We ran a learned potential, quasi-harmonic to first order, on a structure that the potential relaxed and DFT didn't on Ni₃Ga₄ in Cmmm and found that its average linear thermal expansion coefficient at 300 K (machine-learning potential) is 14.5 ppm/°C, its Grüneisen parameter γ at 300 K (MLIP) is 2.08, its thermal pressure coefficient at 300 K from a machine-learning potential is 6.12 MPa/K, its axial thermal expansivity along a at T = 300 K using a machine-learned force field is 14.0 ppm/°C, its b-axis CTE at 300 K (ML potential) is 10.7 ppm/°C and its linear thermal expansion coefficient αc at 300 K calculated with a machine learning interatomic potential is 19.0 ppm/°C.